Simulation summary

When KVOF3 (C2/m) is calculated with r2SCAN+U, the total magnetic moment is 0.00 μB per formula unit.

We ran r2SCAN on CdUO4 (R-3m) and found that its total magnetic moment per formula unit is 0.00 μB.

We ran r2SCAN on GdYH3 (gadolinium yttrium hydride) (Fd-3m) (remark: the magnetic order is undecided) and found that its magnetic moment per formula unit is 0.00 μB.

We ran LDA on the Ti-Fe compound Ti2Fe7 (Fmmm) (remark: another spin order may be lower) and found that its net moment per formula unit is 9.64 μB.

We ran r2SCAN on ScRe2B4 (scandium rhenium boride) (Immm) and found that its magnetic moment per formula unit is 0.00 μB.

When La3InO6 (lanthanum indium oxide) (Cmc21) is calculated with r2SCAN, the magnetic moment is 0.00 μB per formula unit.

We ran LDA on the Mn-Fe-Ni compound Mn2Fe3Ni3 (Pmm2) (remark: doubtful) and found that its magnetic moment is 4.66 μB per formula unit.

We ran r2SCAN on NaTi9Ta4NS25 (P1) and found that its total spin moment is 0.00 μB/formula unit.

When FeIr(BO3)2 (R-3) is calculated with r2SCAN+U, the magnetic moment per formula unit is 0.00 μB.

When OsGa15Bi8P8 (osmium gallium bismuth phosphide) (C2) is calculated with r2SCAN+rVV10, the total magnetic moment per formula unit is 0.00 Bohr magnetons.

We ran r2SCAN on CuP2O6 (C2) (remark: the magnetic order is undecided) and found that its total magnetic moment is 1.00 μB/formula unit.

We ran r2SCAN on the Sr-Mg-Sn compound SrMg5Sn2 (Immm) and found that its total spin moment per formula unit is 0.00 μB.

We ran r2SCAN on Na3BaAcO4 (sodium barium actinium oxide) (Cm) and found that its magnetic moment is 0.00 μB per formula unit.

We ran PBE on FeHg3Al9Si5 (iron mercury aluminum silicide) (P-62m) and found that its magnetic moment is 0.00 μB per formula unit.

We ran PBE on half-Heusler TiFeSb and found that its net magnetic moment is 0.95 μB per formula unit.

When KNaCaPb (F-43m) is calculated with r2SCAN, the magnetic moment is 0.00 μB per formula unit.

When Bi2VO5 (bismuth vanadium oxide) (Cmc21) is calculated with LDA, the total magnetic moment per formula unit is 0.42 μB.

We ran r2SCAN+rVV10 on Ni7PtGa16S32 (C2/m) and found that its magnetic moment per formula unit is 0.00 μB.

We ran r2SCAN0 on Sr2MgF6 (strontium magnesium fluoride) (P-3m1) and found that its total spin moment is 0.00 μB per formula unit.

When C4H12CuN2O4 (P21/c) is calculated with DD-r2SCANH, the magnetic moment is 1.00 μB/formula unit.

We ran MVS on the Mn-Cu-Cd compound Mn2CuCd (F-43m) and found that its total magnetic moment is 0.10 μB per formula unit.

When MnPd2Ga (Fm-3m) is calculated with LDA+SOC (remark: another spin order may be lower), the total magnetic moment is 4.06 μB per formula unit.

When RbCuSe (rubidium copper selenide) (P63/mmc) is calculated with HSE06, the total magnetic moment per formula unit is 0.00 μB.

We ran r2SCAN on Tl3Ti2F11 (thallium titanium fluoride) (I4/mmm) and found that its total spin moment per formula unit is 0.00 μB.